* r-BS (R$\bar{3}$m), S-site N (N$_{\mathrm{S}}$): HSE06 transition level above valence band (0/-1) 0.81 eV, transition level below conduction band (0/-1) 2.14 eV
* Y2S3 (Pnma), interstitial S: DD-RSH-CAM transition level above valence band (+2/0) 0.95 eV, transition level below conduction band (+2/0) 0.71 eV
* orthorhombic YAgSe$_2$ (P2$_1$2$_1$2$_1$), Se-site vacancy (V$_{\mathrm{Se}}$), site 4a: 0.23 0.59 0.73: DD-RSH-CAM (remark: further charges may be stable) transition level above valence band (+2/0) 1.12 eV, transition level below conduction band (+2/0) 1.21 eV
* monoclinic HfO2 (P21/c), Mg on Hf's site next to Y on Hf's site: HSE06 transition level above valence band (0/-1) 1.02 eV, transition level below conduction band (0/-1) 4.66 eV, transition level above valence band (-1/-3) 1.60 eV, transition level below conduction band (-1/-3) 4.08 eV
* tetragonal CuInSiS$_4$ (I$\bar{4}$), Si-site vacancy (V$_{\mathrm{Si}}$): r2SCAN with HSE06 band edges (remark: further charges may be stable) transition level above valence band (+2/+1) 0.23 eV, transition level below conduction band (+2/+1) 2.49 eV, transition level above valence band (+1/0) 0.64 eV, transition level below conduction band (+1/0) 2.08 eV, transition level above valence band (0/-2) 1.82 eV, transition level below conduction band (0/-2) 0.90 eV
* Bi3InMo2O12 (C2/c), In on Bi's site, site 4e at 0 0.16 0.25: DD-RSH-CAM transition level above valence band (+4/+3) 1.06 eV, transition level below conduction band (+4/+3) 3.66 eV, transition level above valence band (0/-1) 3.58 eV, transition level below conduction band (0/-1) 1.13 eV, transition level above valence band (-1/-2) 3.90 eV, transition level below conduction band (-1/-2) 0.81 eV
* tetragonal Zn$_2$GaPN$_4$ (I$\bar{4}$), Zn-site Li (Li$_{\mathrm{Zn}}$), Wyckoff position 2c at (0, 0.5, 0.25): DD-RSH-CAM (remark: further charges may be stable) transition level above valence band (0/-1) 0.90 eV, transition level below conduction band (0/-1) 3.56 eV
* orthorhombic In$_2$TiO$_5$ (Pnma), interstitial H atom (H$_{\mathrm{i}}$): DD-RSH-CAM transition level above valence band (+1/0) 4.51 eV, transition level below conduction band (+1/0) 0.00 eV
* triclinic K$_2$Zn(H$_2$P$_2$O$_7$)$_2$·2H$_2$O (P$\bar{1}$), K-site vacancy (V$_{\mathrm{K}}$): DD-RSH-CAM (remark: further charges may be stable) transition level above valence band (0/-1) 3.30 eV, transition level below conduction band (0/-1) 7.10 eV
* monoclinic ordered CuGaSe$_{0.5}$S$_{1.5}$ (C2), Ga-site Mg (Mg$_{\mathrm{Ga}}$): r2SCAN with HSE06 band edges transition level above valence band (0/-1) 0.07 eV, transition level below conduction band (0/-1) 1.86 eV
* AgCd2InSe4 (I-42m), Se vacancy: HSE06 (remark: further charges may be stable) transition level above valence band (+2/0) 0.68 eV, transition level below conduction band (+2/0) 0.52 eV
* rhombohedral Bi$_2$ZnZrO$_6$ (R3), O-site N (N$_{\mathrm{O}}$), crystallographic site 9b, atomic coordinates (0.1, 0.73, 0.28): r2SCAN with HSE06 band edges transition level above valence band (+1/0) 1.13 eV, transition level below conduction band (+1/0) 3.13 eV, transition level above valence band (0/-1) 1.43 eV, transition level below conduction band (0/-1) 2.83 eV
* monoclinic Na$_3$Cd$_2$AsO$_6$ (C2/m), Cd-on-Na antisite defect (Cd$_{\mathrm{Na}}$), site 2a: 0 0 0: DD-RSH-CAM (remark: further charges may be stable) transition level above valence band (+1/0) 4.54 eV, transition level below conduction band (+1/0) 0.03 eV
* tetragonal CsNaTe (P4/nmm), Na-site Fe (Fe$_{\mathrm{Na}}$): r2SCAN+rVV10 with HSE06 band edges transition level above valence band (+2/+1) 0.41 eV, transition level below conduction band (+2/+1) 2.49 eV, transition level above valence band (+1/0) 1.92 eV, transition level below conduction band (+1/0) 0.97 eV
* marcasite-type FeSe2 (Pnnm), F on Se's site: r2SCAN with HSE06 band edges transition level above valence band (+1/0) 0.43 eV, transition level below conduction band (+1/0) 1.16 eV, transition level above valence band (0/-1) 0.93 eV, transition level below conduction band (0/-1) 0.66 eV, transition level above valence band (-1/-2) 1.18 eV, transition level below conduction band (-1/-2) 0.41 eV
* orthorhombic ordered Ga$_{0.2}$Al$_{0.8}$Sb (Imm2), Al-site Mg (Mg$_{\mathrm{Al}}$), Wyckoff 4d, x = 0, y = 0.2, z = 0.0: HSE06 transition level above valence band (0/-1) 0.03 eV, transition level below conduction band (0/-1) 1.57 eV
* Sr4BiI5 (C2/m), interstitial H: r2SCAN+rVV10 with HSE06 band edges (remark: further charges may be stable) transition level above valence band (+1/-1) 0.62 eV, transition level below conduction band (+1/-1) 1.37 eV
* rhombohedral Sr$_6$ScAl(BO$_3$)$_6$ (R$\bar{3}$), O-site vacancy (V$_{\mathrm{O}}$), frac. coords [0.01, 0.26, 0.19], Wyckoff symbol 18f: HSE06 transition level above valence band (+2/0) 3.90 eV, transition level below conduction band (+2/0) 2.99 eV, transition level above valence band (0/-1) 6.11 eV, transition level below conduction band (0/-1) 0.78 eV, transition level above valence band (-1/-2) 6.49 eV, transition level below conduction band (-1/-2) 0.40 eV
* monoclinic Sr$_3$Al$_2$P$_4$ (C2/c), P-on-Al antisite defect (P$_{\mathrm{Al}}$): r2SCAN with HSE06 band edges (remark: further charges may be stable) transition level above valence band (+2/0) 0.79 eV, transition level below conduction band (+2/0) 1.18 eV, transition level above valence band (0/-2) 1.62 eV, transition level below conduction band (0/-2) 0.35 eV
* sanmartinite (ZnWO$_4$), O-site Cl (Cl$_{\mathrm{O}}$), 4g site at (0.24, 0.12, 0.6): r2SCAN with HSE06 band edges transition level above valence band (+1/0) 3.57 eV, transition level above valence band (0/-1) 3.58 eV
* sulvanite-type Cu$_3$NbS$_4$, S-site N (N$_{\mathrm{S}}$): HSE06 transition level above valence band (0/-1) 0.72 eV, transition level below conduction band (0/-1) 1.91 eV
* monoclinic InAsSe$_3$ (C2/m), As self-interstitial (As$_{\mathrm{i}}$): r2SCAN+rVV10 with HSE06 band edges (remark: further charges may be stable) transition level above valence band (+1/0) 0.83 eV, transition level below conduction band (+1/0) 0.05 eV
* orthorhombic YVO$_4$ (Cmcm), Y self-interstitial (Y$_{\mathrm{i}}$): r2SCAN with HSE06 band edges (remark: further charges may be stable) transition level above valence band (+3/+2) 3.17 eV, transition level below conduction band (+3/+2) 1.70 eV, transition level above valence band (+2/+1) 3.59 eV, transition level below conduction band (+2/+1) 1.29 eV
* monoclinic Cu$_2$ZnSiTeS$_3$ (Cm), Zn-site Li (Li$_{\mathrm{Zn}}$): r2SCAN with HSE06 band edges transition level above valence band (0/-1) 0.11 eV, transition level below conduction band (0/-1) 1.74 eV
* ceria (CeO$_2$) (Fm$\bar{3}$m), O-site vacancy (V$_{\mathrm{O}}$): HSE06 (remark: a lower state of v_O(0) may be missing; a lower state of v_O(+1) may be missing) transition level above valence band (+1/0) 2.91 eV, transition level below conduction band (+1/0) 0.61 eV
* monoclinic ordered Ge$_{0.4375}$Si$_{0.5625}$ (Pm), Ge-site Sb (Sb$_{\mathrm{Ge}}$), site 1a: 0.63 0 0.63: r2SCAN with HSE06 band edges (remark: further charges may be stable) transition level above valence band (+1/0) 0.96 eV, transition level below conduction band (+1/0) 0.03 eV
* corundum-type In2O3 (R-3c), O vacancy: HSE06 (remark: further charges may be stable) transition level above valence band (+2/+1) 2.54 eV, transition level below conduction band (+2/+1) 0.20 eV, transition level above valence band (+1/0) 2.58 eV, transition level below conduction band (+1/0) 0.16 eV
* orthorhombic KCuS (Pnma), interstitial H atom (H$_{\mathrm{i}}$): HSE06 transition level above valence band (+1/0) 1.22 eV, transition level below conduction band (+1/0) 1.72 eV, transition level above valence band (0/-1) 1.75 eV, transition level below conduction band (0/-1) 1.19 eV
* trigonal In$_2$TeO$_6$ (P321), interstitial H atom (H$_{\mathrm{i}}$): r2SCAN with HSE06 band edges transition level above valence band (+1/0) 3.06 eV, transition level below conduction band (+1/0) 0.02 eV
* monoclinic LaSbS$_2$Br$_2$ (P2$_1$/c), Br-site vacancy (V$_{\mathrm{Br}}$), on the 4e position, fractional coordinates 0.42, 0.12, 0.37: DD-RSH-CAM (remark: further charges may be stable) transition level above valence band (+1/0) 2.71 eV, transition level below conduction band (+1/0) 0.78 eV, transition level above valence band (0/-1) 2.79 eV, transition level below conduction band (0/-1) 0.70 eV
* CuBi<sub>2</sub>SbO<sub>6</sub> (P2<sub>1</sub>/c, monoclinic), substitutional Sn on the Bi site (Sn<sub>Bi</sub>): r2SCAN with HSE06 band edges transition level above valence band (+1/-1) 1.47 eV, transition level below conduction band (+1/-1) 1.41 eV
* monoclinic Bi$_2$O$_3$ (P2$_1$/c), O-site S (S$_{\mathrm{O}}$), on the 4e position, fractional coordinates 0.07, 0.13, 0.82: DD-RSH-CAM transition level above valence band (+4/+3) 0.09 eV, transition level below conduction band (+4/+3) 3.81 eV, transition level above valence band (+3/+2) 1.33 eV, transition level below conduction band (+3/+2) 2.57 eV, transition level above valence band (+2/0) 1.44 eV, transition level below conduction band (+2/0) 2.45 eV